Calculated properties

We ran r2SCAN meta-GGA on a neutral nitrogen-site vacancy (V_{N}) in CaNbN2 (space group R-3m) and found that its net magnetic moment of the vacancy supercell relative to the pristine supercell is 0.00 Bohr magnetons.
We ran r2SCAN+rVV10 on a neutral zinc-site vacancy (V_{Zn}) in ZnTe and found that its net magnetic moment of the vacancy supercell relative to the pristine supercell is 0.00 Bohr magnetons.
When a neutral indium-site vacancy (V_{In}) in NaInCl4 (space group Pbcn) is calculated with r2SCAN+rVV10, the net magnetic moment of the vacancy supercell relative to the pristine supercell is 1 Bohr magnetons.
We ran r2SCAN meta-GGA on a neutral copper-site vacancy (V_{Cu}) in NdCuS2 (space group P2_1/c) (remark: 4f moments left out) and found that its net magnetic moment of the vacancy supercell relative to the pristine supercell is 0.00 Bohr magnetons.
We ran r2SCAN+rVV10 on a neutral germanium-site vacancy (V_{Ge}) in In2GeSe (space group I-42d) and found that its net magnetic moment of the vacancy supercell relative to the pristine supercell is 0.00 Bohr magnetons.
We ran r2SCAN meta-GGA on a neutral oxygen-site vacancy (V_{O}) in Ca2SnO4 (space group Pbam) and found that its net magnetic moment of the vacancy supercell relative to the pristine supercell is 0.00 Bohr magnetons.
When a neutral platinum-site vacancy (V_{Pt}) in Pt3In5 (space group I4/mmm) is calculated with r2SCAN meta-GGA, the net magnetic moment of the vacancy supercell relative to the pristine supercell is 0.00 Bohr magnetons.
We ran r2SCAN+rVV10 on a neutral Cd vacancy in Cd4ZnS5 (space group R3m) and found that its net magnetic moment of the vacancy supercell relative to the pristine supercell is 0.00 Bohr magnetons.
When a neutral Nb vacancy in Nb5Ge3 (space group I4/mcm) is calculated with r2SCAN meta-GGA, the net magnetic moment of the vacancy supercell relative to the pristine supercell is 0.00 Bohr magnetons.